First-principles data

| crystal | symmetry | method | energy above the convex hull [meV/atom] | cohesive energy [eV atom⁻¹] | crystal density [g/cm^3] |
|---|---|---|---|---|---|
| PS3F | Pc | r2SCAN+rVV10 | 79 | 3.47 | 2.17 |